Simulation summary

Q: What does DFT-r2SCAN give for Nb2Ir9Cu in P4/mmm?
A: The EFG tensor eigenvalue V_zz for Nb is -0.65 ×10²¹ V/m², the EFG asymmetry (Nb) is 0.00, the absolute value of the nuclear quadrupole coupling constant of niobium is 5.01 MHz, the highest pure quadrupole resonance frequency of niobium is 0.836 MHz, the EFG tensor eigenvalue V_zz for Cu is 0.54 ×10²¹ V/m² and the EFG asymmetry (Cu) is 0.00.

Q: What does DFT-r2SCAN give for Ca2La2RhPt2 in C2/m?
A: The EFG tensor eigenvalue V_zz for Ca is -3.23 ×10²¹ V/m², the EFG asymmetry (Ca) is 0.15, the absolute value of the nuclear quadrupole coupling constant of calcium is 3.18 MHz, the highest pure quadrupole resonance frequency of calcium is 0.680 MHz and the EFG asymmetry (La) is 0.01.

Q: What does DFT-r2SCAN give for TiMo2AlC2 in P63/mmc?
A: The EFG tensor eigenvalue V_zz for C is -0.49 ×10²¹ V/m² and the EFG asymmetry (C) is 0.00.

Q: What does DFT-r2SCAN give for Ag2SnF8 in C2/m?
A: The EFG tensor eigenvalue V_zz for Ag is 19.6 ×10²¹ V/m², the EFG asymmetry (Ag) is 0.33, the EFG tensor eigenvalue V_zz for Sn is 4.34 ×10²¹ V/m² and the EFG asymmetry (Sn) is 0.02.

Q: What does DFT-r2SCAN give for YAmN2 in R-3m?
A: The EFG tensor eigenvalue V_zz for Y is 0.16 ×10²¹ V/m², the EFG asymmetry (Y) is 0.00, the EFG tensor eigenvalue V_zz for N is -0.06 ×10²¹ V/m², the EFG asymmetry (N) is 0.00, the absolute value of the nuclear quadrupole coupling constant of nitrogen is 0.028 MHz and the highest pure quadrupole resonance frequency of nitrogen is 0.021 MHz.

Task: estimate the DFT-r2SCAN result for barium digermanate in Cmce.
Answer: EFG tensor eigenvalue V_zz for Ba 4.30 ×10²¹ V/m², EFG asymmetry (Ba) 0.43, absolute value of the nuclear quadrupole coupling constant of barium 24.6 MHz and highest pure quadrupole resonance frequency of barium 12.6 MHz

Q: What does DFT-r2SCAN give for Mn2RhIr in I4/mmm?
A: The EFG tensor eigenvalue V_zz for Mn is -1.05 ×10²¹ V/m², the EFG asymmetry (Mn) is 0.00, the absolute value of the nuclear quadrupole coupling constant of manganese is 8.40 MHz, the highest pure quadrupole resonance frequency of manganese is 2.52 MHz, the EFG tensor eigenvalue V_zz for Rh is 4.70 ×10²¹ V/m² and the EFG asymmetry (Rh) is 0.00.

Q: What does DFT-r2SCAN give for Na2IrAgH6 in P-3m1?
A: The EFG tensor eigenvalue V_zz for H is 1.13 ×10²¹ V/m², the EFG asymmetry (H) is 0.08, the absolute value of the nuclear quadrupole coupling constant of hydrogen is 0.078 MHz and the highest pure quadrupole resonance frequency of hydrogen is 0.060 MHz.

Q: What does DFT-r2SCAN give for Y3Zn3Si2 in Cmcm?
A: The EFG tensor eigenvalue V_zz for Si is 1.68 ×10²¹ V/m² and the EFG asymmetry (Si) is 0.08.

Task: estimate the DFT-r2SCAN result for Mo2Ni5Pt2 in C2/m.
Answer: EFG tensor eigenvalue V_zz for Mo 1.90 ×10²¹ V/m², EFG asymmetry (Mo) 0.85, absolute value of the nuclear quadrupole coupling constant of molybdenum 1.01 MHz and highest pure quadrupole resonance frequency of molybdenum 0.273 MHz

Task: estimate the DFT-r2SCAN result for Ru2ZnSi2 in P4/mbm.
Answer: EFG tensor eigenvalue V_zz for Ru 3.40 ×10²¹ V/m², EFG asymmetry (Ru) 0.95, absolute value of the nuclear quadrupole coupling constant of ruthenium 37.8 MHz, highest pure quadrupole resonance frequency of ruthenium 10.1 MHz, EFG tensor eigenvalue V_zz for Zn 11.4 ×10²¹ V/m² and EFG asymmetry (Zn) 0.00

Q: What does DFT-r2SCAN give for Mg6AlO8 in Fm-3m?
A: The EFG tensor eigenvalue V_zz for Mg is -0.52 ×10²¹ V/m², the EFG asymmetry (Mg) is 0.76, the absolute value of the nuclear quadrupole coupling constant of magnesium is 2.50 MHz, the highest pure quadrupole resonance frequency of magnesium is 0.689 MHz and the EFG tensor eigenvalue V_zz for Al is 0.00 ×10²¹ V/m².

Task: estimate the DFT-r2SCAN result for TiRh2Cd in P4/mmm.
Answer: EFG tensor eigenvalue V_zz for Cd 0.04 ×10²¹ V/m²

Q: What does DFT-r2SCAN give for KCd(CO3)F in P-6c2?
A: The EFG tensor eigenvalue V_zz for C is 3.07 ×10²¹ V/m², the EFG asymmetry (C) is 0.00, the EFG tensor eigenvalue V_zz for O is 11.5 ×10²¹ V/m², the EFG asymmetry (O) is 0.58, the absolute value of the nuclear quadrupole coupling constant of oxygen is 7.10 MHz and the highest pure quadrupole resonance frequency of oxygen is 2.01 MHz.

Q: What does DFT-r2SCAN give for BaAgGe2 in Cmcm?
A: The EFG tensor eigenvalue V_zz for Ge is -4.01 ×10²¹ V/m², the EFG asymmetry (Ge) is 0.92, the absolute value of the nuclear quadrupole coupling constant of germanium is 19.0 MHz and the highest pure quadrupole resonance frequency of germanium is 2.94 MHz.

Q: What does DFT-r2SCAN give for Ca4RuGa in C2/c?
A: The EFG tensor eigenvalue V_zz for Ru is 4.95 ×10²¹ V/m², the EFG asymmetry (Ru) is 0.45, the absolute value of the nuclear quadrupole coupling constant of ruthenium is 55.1 MHz, the highest pure quadrupole resonance frequency of ruthenium is 15.9 MHz, the EFG tensor eigenvalue V_zz for Ga is -4.32 ×10²¹ V/m² and the EFG asymmetry (Ga) is 0.35.

Task: estimate the DFT-r2SCAN result for SrAgAuGa2 in Imm2.
Answer: EFG tensor eigenvalue V_zz for Sr -2.56 ×10²¹ V/m², EFG asymmetry (Sr) 0.55, absolute value of the nuclear quadrupole coupling constant of strontium 18.9 MHz, highest pure quadrupole resonance frequency of strontium 3.07 MHz and EFG tensor eigenvalue V_zz for Ag 6.27 ×10²¹ V/m²

Q: What does DFT-r2SCAN give for ThRhAl in P-62m?
A: The EFG tensor eigenvalue V_zz for Th is 32.1 ×10²¹ V/m², the EFG asymmetry (Th) is 0.66, the absolute value of the nuclear quadrupole coupling constant of thorium is 2417 MHz, the highest pure quadrupole resonance frequency of thorium is 676 MHz, the EFG tensor eigenvalue V_zz for Al is -1.64 ×10²¹ V/m² and the EFG asymmetry (Al) is 0.68.

Task: estimate the r2SCAN+rVV10 result for Sr5P3 in P6_3/mcm.
Answer: EFG tensor eigenvalue V_zz for P 2.14 ×10²¹ V/m² and EFG asymmetry (P) 0.69

Task: estimate the DFT-r2SCAN result for Ba4B2ON4 in Cmce.
Answer: EFG tensor eigenvalue V_zz for B -3.40 ×10²¹ V/m², EFG asymmetry (B) 0.03, absolute value of the nuclear quadrupole coupling constant of boron 3.33 MHz, highest pure quadrupole resonance frequency of boron 1.67 MHz, EFG tensor eigenvalue V_zz for O 1.49 ×10²¹ V/m² and EFG asymmetry (O) 0.09

Task: estimate the DFT-r2SCAN result for 2H-CuGaO2 in P63/mmc.
Answer: EFG tensor eigenvalue V_zz for Cu -7.85 ×10²¹ V/m², EFG asymmetry (Cu) 0.00, absolute value of the nuclear quadrupole coupling constant of copper 41.7 MHz, highest pure quadrupole resonance frequency of copper 20.9 MHz, EFG tensor eigenvalue V_zz for Ga 2.92 ×10²¹ V/m² and EFG asymmetry (Ga) 0.00

Task: estimate the r2SCAN+rVV10 result for FrK2Br3 in P-3m1.
Answer: EFG tensor eigenvalue V_zz for Fr -18.0 ×10²¹ V/m², EFG asymmetry (Fr) 0.00, EFG tensor eigenvalue V_zz for K 0.41 ×10²¹ V/m², EFG asymmetry (K) 0.00, absolute value of the nuclear quadrupole coupling constant of potassium 0.600 MHz and highest pure quadrupole resonance frequency of potassium 0.300 MHz

Q: What does DFT-r2SCAN give for Ta2RuPd6 in C2/m?
A: The EFG tensor eigenvalue V_zz for Ta is 2.76 ×10²¹ V/m², the EFG asymmetry (Ta) is 0.63, the absolute value of the nuclear quadrupole coupling constant of tantalum is 212 MHz, the highest pure quadrupole resonance frequency of tantalum is 43.5 MHz, the EFG tensor eigenvalue V_zz for Ru is -7.90 ×10²¹ V/m² and the EFG asymmetry (Ru) is 0.16.

Q: What does r2SCAN+rVV10 give for Rb6I3BrCl2 in C2/m?
A: The EFG tensor eigenvalue V_zz for Br is -2.26 ×10²¹ V/m², the EFG asymmetry (Br) is 0.03, the absolute value of the nuclear quadrupole coupling constant of bromine is 16.8 MHz, the highest pure quadrupole resonance frequency of bromine is 8.42 MHz, the EFG tensor eigenvalue V_zz for Cl is -0.70 ×10²¹ V/m² and the EFG asymmetry (Cl) is 0.04.